DFT results

We ran PET-OMAD-S (machine-learned potential) on AuInLa [Pnma, orthorhombic] and found that its unit-cell volume is 295.9 Å³ and its number of atoms in the cell is 12.